Simulation summary

Within r2SCAN+SOC, the V-Nb-Mo compound VNb2Mo5 (I4/mmm) is found to have a unit cell volume of 253.4 Å³ and a number of formula units Z of 2.
the Nb-Mo-Al compound Nb3MoAl4 (I4mm) was studied in r2SCAN meta-GGA, where its unit cell volume equals 268.0 Å³, its number of atoms in the cell equals 16 and its volume per atom equals 16.75 Å³.
Within PET-OMAD-S+D3(BJ) (machine-learned potential), fluorite-type SrCl2 (Fm-3m) is found to have a unit cell volume of 317.9 Å³, a number of formula units Z of 4 and a volume per atom of 26.50 Å³.
barium zinc oxide (BaZn2O3) (Immm) was studied in r2SCAN meta-GGA, where its unit cell volume (12 atoms) equals 160.0 Å³.
CaB2C2 (I4/mcm) was studied in r2SCAN meta-GGA, where its unit cell volume equals 212.2 Å³ and its number of atoms in the cell equals 20.
lead titanium ruthenium oxide (Pb4TiRuO8) (Cmmm) was studied in MACE-MPA-0 (machine-learned potential), where its unit cell volume (28 atoms) equals 403.9 Å³.
PtAuCuZn (Pmmm) was studied in rMS-RPBEl, where its unit cell volume (4 atoms) equals 56.88 Å³.
Within DFT (PBEsol), MgGe2O5 (Cmcm) is found to have a unit cell volume (Z = 4) of 342.7 Å³.
Ce2O2Cl5 (Cmmm) was studied in MS0, where its unit cell volume equals 485.9 Å³ and its number of atoms in the cell equals 18.
NaMgCuSe2 (P2/c) was studied in DFT (PBEsol), where its unit cell volume equals 228.5 Å³ and its number of formula units Z equals 2.
Within r2SCAN+rVV10+SOC, calcium lead selenide (CaPb4Se5) (I4/m) is found to have a unit cell volume (20 atoms) of 566.3 Å³ and a volume per atom of 28.31 Å³.
InAl2 (P-3m1) was studied in DFT (PBEsol), where its unit cell volume equals 58.92 Å³ and its number of formula units Z equals 1.
Within r2SCAN meta-GGA, cadmium arsenide (CdAs4) (P21/c) is found to have a unit cell volume (Z = 2) of 245.6 Å³ and a volume per atom of 24.56 Å³.
Ba2Zn3S5 (Cmmm) was studied in r2SCAN meta-GGA, where its unit cell volume equals 505.8 Å³ and its number of formula units Z equals 2.
Within r2SCAN meta-GGA, Ba2AuSi (Cmcm) is found to have a unit cell volume (16 atoms) of 559.7 Å³.
Within r2SCAN meta-GGA, magnesium cobalt chromium sulfide (MgCoCrS4) (Imma) is found to have a unit cell volume (28 atoms) of 496.4 Å³.